First-principles data

## ZB GaAs
r2SCAN results
formation enthalpy: -0.5 eV atom⁻¹
experiment: formation enthalpy = -71 kJ/mol (298 K)

## Na4Co7O14 (P-6)
r2SCAN+U results
formation enthalpy: -1.4 eV atom⁻¹

## FePt2Ni4 (C2/m)
r2SCAN results
formation enthalpy: -0.1 eV atom⁻¹

## Tm2Te4O11 (C2/c)
r2SCAN results
formation enthalpy: -2.0 eV atom⁻¹

## SrAg4P2 (R-3m)
r2SCAN results
formation enthalpy: -0.3 eV atom⁻¹

## LiPd4In (F-43m)
PBEsol results
formation enthalpy: -0.3 eV atom⁻¹

## HfSe4Br2Cl4 (P-1)
r2SCAN+rVV10 results
formation enthalpy: -1.0 eV atom⁻¹

## LiAlC (F-43m)
TM results
formation enthalpy: -0.1 eV atom⁻¹